DFT results

At the r²SCAN level, CoInSn (Fddd) shows a calculated Eg of 0.00 eV.
According to r²SCAN, Al8Rh2Ru (No. 71) has a C_abs/V of a small sphere in water (400–700 nm) of 9.0 μm²/μm³ and a C_abs/V of a small sphere in water (700–1350 nm) of 6.7 μm²/μm³.
According to PBEsol, CGaHfTa (No. 164) has a heat of formation of -0.70 eV per atom.
At the r²SCAN+rVV10 level, CaP2Pb2 (No. 194) shows a 6s-projected electron count per Pb site in the occupied bands of 1.8, a lead 6s band centre (filled states only, valence band top at zero) of -8.32 eV, a 6p-projected electron count per Pb site in the occupied bands of 2.0, a 3p-projected electron count per P site in the occupied bands of 4.1 and a phosphorus 3p band centre (filled states only, valence band top at zero) of -2.77 eV.
At the r²SCAN+rVV10 level, C15H14N2OS (No. 2) shows a calculated smallest direct gap of 2.83 eV.
According to r²SCAN with spin–orbit coupling, CGaN5Sr4 (No. 14) has a magnitude of the valence-band spin splitting of 0.00 meV, a coefficient α of the SOC-induced valence-band spin splitting of 0.00 eV Å, a magnitude of the conduction-band spin splitting of 0.00 meV and a linear spin-splitting coefficient of the conduction band of 0.00 eV Å.
At the r²SCAN level, CoPu3 (No. 63) shows a NN Pu–Co separation of 2.71 Å.
According to r²SCAN, AlGa2N2Sb (No. 156) has a D_calc of 5.321 g/cm^3, a mean nearest-neighbour distance of 2.069 Å, an a-axis length of 3.132 Å, a lattice parameter c of 11.62 Å and an average distance from the Sb site to its 4 nearest neighbors of 3.039 Å.
According to r²SCAN+U, Mg2MoO6W (No. 1) has a heat of formation of -2.44 eV per atom.
According to r²SCAN+rVV10, Al2O6Se (No. 136) has a shear modulus of elasticity of 158 GPa and a tensile modulus of 387 GPa.
According to r²SCAN, ordered Mg3In0.5Ga1.5 (No. 11) has a partial DOS of In 5s states at EF per eV and In atom of 0.081, a partial DOS of In 5p states at EF per eV and In atom of 0.54, a partial DOS of Ga 4s states at EF per eV and Ga atom of 0.086 and a partial DOS of Ga 4p states at EF per eV and Ga atom of 0.45.
According to r²SCAN+rVV10, CuHfRbTe3 (No. 11) has a NN Cu–Te separation of 2.61 Å, a NN Hf–Te separation of 2.79 Å and a NN Rb–Te separation of 3.58 Å.
According to r²SCAN, Be3LiPd4 (No. 229) has a heat of formation of -0.58 eV per atom.
At the r²SCAN level, CuO3Ru (No. 204) shows a bulk elastic modulus of 243 GPa.
According to r²SCAN+rVV10, Ag3SbTe3 (R3c) has an energy above hull (E_hull) of 52 meV per atom, an E_coh of 2.88 eV per atom, a D_calc of 6.90 g/cm^3 and a formation energy with SOC of -0.039 eV per atom.
According to G0W0@r²SCAN, Al2Ge2O7 (No. 15) has a calculated Eg^G₀W₀ of 7.08 eV.